Calculated properties

1. Ti2GeO6 [P-31m]: r²SCAN cell volume V 87.74 Å³, number of atoms in the cell 9
2. LiY2Os [Fm-3m]: r²SCAN cell volume V 333.3 Å³, number of atoms in the cell 16, volume per atom 20.83 Å³
3. NiAs-type magnesium selenide: HSE cell volume V 81.96 Å³, number of formula units Z 2, volume per atom 20.49 Å³
4. Y6Mg2C [C2/m]: r²SCAN cell volume V (18 atoms) 499.0 Å³
5. SnAg2MgTe4 [C2]: r²SCAN cell volume V (16 atoms) 537.3 Å³
6. ScIn2GaO6 [R3]: GGA-PBE cell volume V (hexagonal axes) 362.6 Å³, number of formula units Z 3
7. C12H12CuN10O6 [P-1]: r2SCAN+rVV10 cell volume V (Z = 1) 401.0 Å³, volume per atom 9.780 Å³
8. ThSe2 (thorium diselenide) [P21/m]: rev-vdW-DF2 cell volume V 455.9 Å³, number of formula units Z 6